DFT results

Task: estimate the DFT-r2SCAN result for ThCr2Si2-type BaCu2S2.
Answer: vibrational free energy F_vib at T = 50 K 26 meV atom⁻¹, vibrational free energy F_vib at T = 100 K 20 meV atom⁻¹, vibrational free energy F_vib at T = 200 K -4 meV atom⁻¹, vibrational free energy F_vib at T = 298 K -39 meV atom⁻¹, vibrational free energy F_vib at T = 600 K -191 meV atom⁻¹ and vibrational free energy F_vib at T = 1000 K -451 meV atom⁻¹

Task: estimate the strained cells' stresses (r²SCAN+U+rVV10) result for Ba2CuScO4 in P4/mmm.
Answer: longitudinal modulus used as AMSET input 150 GPa

Task: estimate the DFT-PBEsol result for tetragonal Sr4Ti2MoRuO12 in I4/mmm.
Answer: bulk modulus B 190 GPa

Q: What does DD-RSH-CAM give for a silicon dopant on a boron site (Si_{B}) in tetragonal CaB2C2 in I4/mcm?
A: The (0/+1) charge transition level above the VBM is 0.91 eV and the (0/+1) charge transition level below the CBM is 0.03 eV.